First-principles data

Mn2Ga2Ge [C2/m] was studied in r²SCAN, where its convex hull distance ΔE_hull equals 97 meV per atom, its atomisation energy per atom equals 3.29 eV/atom, its N(EF) equals 0.34 per eV per atom, its bare electronic specific heat coefficient γ equals 4.00 mJ/(mol K²) and its crystallographic density Dx equals 6.81 g/cm^3.
Within r²SCAN, Ta2Nb3W [Cmmm] is found to have a convex hull distance ΔE_hull of 34 meV per atom, an atomisation energy per atom of 7.20 eV/atom, a N(EF) of 1.16 per eV per atom, a bare electronic specific heat coefficient γ of 16.44 mJ/(mol K²), a crystallographic density Dx of 12.95 g/cm^3 and a formation energy per atom including spin-orbit coupling of -0.002 eV/atom.
Within r²SCAN, SrGaSn3 [C2/m] is found to have a convex hull distance ΔE_hull of 117 meV per atom, an atomisation energy per atom of 3.16 eV/atom, a N(EF) of 0.39 per eV per atom, a bare electronic specific heat coefficient γ of 4.55 mJ/(mol K²), a crystallographic density Dx of 6.11 g/cm^3 and a formation energy per atom including spin-orbit coupling of -0.274 eV/atom.
Within r²SCAN, Ba4Sr3Mg [P4/mmm] is found to have a convex hull distance ΔE_hull of 16 meV per atom, an atomisation energy per atom of 1.92 eV/atom, a N(EF) of 0.79 per eV per atom, a bare electronic specific heat coefficient γ of 14.88 mJ/(mol K²) and a crystallographic density Dx of 3.03 g/cm^3.
Within r²SCAN, Sc2MoRh5B2 [P4/mbm] is found to have a convex hull distance ΔE_hull of 103 meV per atom, an atomisation energy per atom of 6.01 eV/atom, a N(EF) of 0.62 per eV per atom, a bare electronic specific heat coefficient γ of 14.7 mJ/(mol K²) and a crystallographic density Dx of 8.85 g/cm^3.
Ta2Cr3Ge [P6_3/mmc] was studied in r²SCAN, where its convex hull distance ΔE_hull equals 34 meV per atom, its atomisation energy per atom equals 5.20 eV/atom, its N(EF) equals 0.31 per eV per atom, its bare electronic specific heat coefficient γ equals 4.38 mJ/(mol K²), its crystallographic density Dx equals 11.76 g/cm^3 and its formation energy per atom including spin-orbit coupling equals -0.164 eV/atom.
Within r²SCAN, Y3PdZn [Fmmm] is found to have a convex hull distance ΔE_hull of 78 meV per atom, an atomisation energy per atom of 4.04 eV/atom, a N(EF) of 0.71 per eV per atom, a bare electronic specific heat coefficient γ of 8.35 mJ/(mol K²) and a crystallographic density Dx of 5.97 g/cm^3.
Sc2Co3Ir [P6_3/mmc] was studied in r²SCAN, where its convex hull distance ΔE_hull equals 26 meV per atom, its atomisation energy per atom equals 5.38 eV/atom, its N(EF) equals 0.49 per eV per atom, its bare electronic specific heat coefficient γ equals 6.90 mJ/(mol K²), its crystallographic density Dx equals 8.84 g/cm^3 and its formation energy per atom including spin-orbit coupling equals -0.486 eV/atom.
Within r²SCAN, β-Ta [P4_2/mnm] is found to have a convex hull distance ΔE_hull of 0.0 meV per atom, an atomisation energy per atom of 7.97 eV/atom, a N(EF) of 0.70 per eV per atom, a bare electronic specific heat coefficient γ of 1.64 mJ/(mol K²), a crystallographic density Dx of 16.3 g/cm^3 and a formation energy per atom including spin-orbit coupling of -0.013 eV/atom. As measured, Ta (P42/mnm) has a density of 16.326 g/cm³ (β). As measured, Ta (Im-3m) has a Sommerfeld coefficient of 6 mJ/(mol K²) (normal state, critically selected value, low-temperature calorimetry). As measured, Ta (bcc, Im-3m) has a cohesive energy of 8.1 eV per atom.
ScHfZn [I4mm] was studied in r²SCAN, where its convex hull distance ΔE_hull equals 75 meV per atom, its atomisation energy per atom equals 4.15 eV/atom, its N(EF) equals 0.84 per eV per atom, its bare electronic specific heat coefficient γ equals 5.97 mJ/(mol K²), its crystallographic density Dx equals 8.05 g/cm^3 and its formation energy per atom including spin-orbit coupling equals -0.198 eV/atom.
Within r²SCAN, DyCoC2 [Amm2] is found to have a convex hull distance ΔE_hull of 5 meV per atom, a N(EF) of 0.34 per eV per atom, a bare electronic specific heat coefficient γ of 3.20 mJ/(mol K²) and a crystallographic density Dx of 8.61 g/cm^3.
Cm2PN4 [Pnma] was studied in r²SCAN, where its convex hull distance ΔE_hull equals 0.0 meV per atom, its atomisation energy per atom equals 5.52 eV/atom, its N(EF) equals 0.31 per eV per atom, its bare electronic specific heat coefficient γ equals 0.89 ×10⁻⁴ k_B/K per atom, its crystallographic density Dx equals 10.78 g/cm^3 and its M_tot equals 13 μB per formula unit.